Computed values

tetragonal MnCo4Ge6 in I-42m | r2SCAN+SOC | Co orbital moment for magnetization along the c axis: 0.008 μB | μ_orb of Co (spins ∥ a): 0.006 μB
cubic NiPS in P213 | r2SCAN+SOC | μ_orb of Ni (spins ∥ a): 0.020 μB
cubic CaNi4Ag in F-43m | r2SCAN+SOC | μ_orb of Ni (spins ∥ a): 0.046 μB
tetragonal CoPd5Se in P4/mmm | r2SCAN+SOC | Co orbital moment for magnetization along the c axis: 0.091 μB | μ_orb of Co (spins ∥ a): 0.077 μB
tetragonal HfFePt2 in P4/mmm | r2SCAN+SOC | Fe orbital moment for magnetization along the c axis: 0.072 μB | μ_orb of Pt (spins ∥ a): 0.017 μB
FeNiGaAl in F-43m | r2SCAN+SOC | Ni orbital moment for magnetization along the c axis: 0.000 μB | μ_orb of Ni (spins ∥ a): 0.004 μB
monoclinic CaZrV2O7 in C2 | r2SCAN+SOC | mL(V) with the spin axis along [0.37 0 1]: -0.021 μB | m_orb(V) for M ∥ b: -0.019 μB
orthorhombic Co2ZnIn in Pmmm | r2SCAN+SOC | μ_orb of Co (spins ∥ a): 0.071 μB | Co orbital moment for magnetization along the c axis: 0.070 μB
Fe4CoPtSi2 in P-4m2 | r2SCAN+SOC | Co orbital moment for magnetization along the c axis: 0.032 μB | Pt orbital moment for magnetization along the c axis: 0.034 μB | μ_orb of Co (spins ∥ a): 0.032 μB | μ_orb of Pt (spins ∥ a): 0.039 μB
orthorhombic ScFeRh2Sb2 in Pmn21 | r2SCAN+SOC | μ_orb of Fe (spins ∥ a): 0.074 μB
tetragonal V4Co5 in I4/mmm | r2SCAN+SOC | μ_orb of V (spins ∥ a): -0.005 μB
cubic ScTiZnGa in F-43m | r2SCAN+SOC | μ_orb of Ti (spins ∥ a): -0.019 μB
trigonal CrV2Se4S2 in P3m1 | r2SCAN+SOC | Cr orbital moment for magnetization along the c axis: -0.047 μB
orthorhombic Ni6Rh5Pt in Immm | r2SCAN+SOC | Pt orbital moment for magnetization along the c axis: 0.127 μB
Ru2MnSi in P4/mmm | r2SCAN+SOC | Ru orbital moment for magnetization along the c axis: 0.021 μB | Mn orbital moment for magnetization along the c axis: 0.027 μB
monoclinic VNi6Ir2 in C2/m | r2SCAN+SOC | m_orb(V) for M ∥ [201]: -0.008 μB
Zr3Co6Si2 in Im-3m | r2SCAN+SOC | μ_orb of Zr (spins ∥ a): -0.009 μB | μ_orb of Co (spins ∥ a): 0.049 μB
monoclinic Co2Ni2Pt in C2/m | r2SCAN+SOC | m_orb(Co) for M ∥ b: 0.076 μB | mL(Co) with the spin axis along [0.53 0 1]: 0.075 μB | mL(Pt) with the spin axis along [0.53 0 1]: 0.095 μB
tetragonal V2FeNi9 in P4/mmm | r2SCAN+SOC | V orbital moment for magnetization along the c axis: -0.012 μB | μ_orb of V (spins ∥ a): -0.002 μB
orthorhombic CoTiTe2 in Cmce | r2SCAN+SOC | m_orb(Co) for M ∥ b: 0.061 μB | m_orb(Ti) for M ∥ b: -0.002 μB | Co orbital moment for magnetization along the c axis: 0.046 μB | Ti orbital moment for magnetization along the c axis: -0.003 μB
hexagonal Ti6FeP2 in P-62m | r2SCAN+SOC | m_orb(Fe) for M ∥ b: 0.007 μB
orthorhombic RhPd14Cu in Amm2 | r2SCAN+SOC | m_orb(Cu) for M ∥ b: 0.006 μB
trigonal CrTeBr in P3m1 | r2SCAN+SOC | Br orbital moment for magnetization along the c axis: 0.002 μB | μ_orb of Br (spins ∥ a): 0.002 μB
tetragonal LaMnIrGe2 in I-4m2 | r2SCAN+SOC | mL(Ir) with the spin axis along [1 0 −0.02]: 0.004 μB
cubic MnPd7 in Fm-3m | r2SCAN+SOC | μ_orb of Mn (spins ∥ a): 0.006 μB
CoNi2ZnN in P4/mmm | r2SCAN+SOC | Co orbital moment for magnetization along the c axis: 0.064 μB | N orbital moment for magnetization along the c axis: 0.000 μB | μ_orb of N (spins ∥ a): 0.004 μB
cubic Pd3Ag in Pm-3m | r2SCAN+SOC | μ_orb of Pd (spins ∥ a): 0.020 μB
cubic HfFe4Ag in F-43m | r2SCAN+SOC | μ_orb of Hf (spins ∥ a): -0.042 μB | μ_orb of Fe (spins ∥ a): 0.042 μB | μ_orb of Ag (spins ∥ a): -0.012 μB